PtFeSr₂O₆ (C2/m); r2SCAN+U; Fe spin moment magnitude (with SOC) 3.90 μ_B; Pt spin moment magnitude (with SOC) 0.03 μ_B; O spin moment magnitude (with SOC) 0.07 μ_B; net spin magnetic moment including spin–orbit interaction 0.09 μB per formula unit
UHBr₆ (P-1); r2SCAN+rVV10; U spin moment magnitude (with SOC) 1.09 μ_B
PuFe2Si2 (C2/m); r2SCAN meta-GGA; Pu spin moment magnitude (with SOC) 4.53 μ_B; Fe spin moment magnitude (with SOC) 2.38 μ_B
Hg₂AgSrF₈ (I-4m2); r2SCAN meta-GGA; Ag spin moment magnitude (with SOC) 0.50 μ_B; net spin magnetic moment including spin–orbit interaction 0.92 μB per formula unit